First-principles data

We ran an optimally tuned hybrid (PBE-based) on GeSiS₄ (space group I4̄, #82) and found that its tuned percentage of short-range HF exchange is 30.1 % and its spread Ω of the Wannier function used in the optimal tuning is 1.93 Å².